{"compound": "quartz (silicon dioxide)", "space_group": "No. 154", "system": "carbon-for-oxygen substitution paired with the copper interstitial", "method": "HSE06", "remark": "the host may rearrange around C_O–Cu_i(-3); C_O–Cu_i(-3) may not be converged", "metastable transition level above valence band (-2/-3) [eV]": 6.80, "metastable transition level below conduction band (-2/-3) [eV]": 0.98}